DFT results

intermetallic Y$_{3}$Rh$_{2}$IrSn$_{3}$ (P-62m) by DFT (r2SCAN) => conventional cell volume (9 atoms) 189.9 Å³
Pt3NiS8 (R-3m) by rev-vdW-DF2 => conventional cell volume (hexagonal axes) 691.8 Å³, number of atoms in the cell 36, volume per atom 19.22 Å³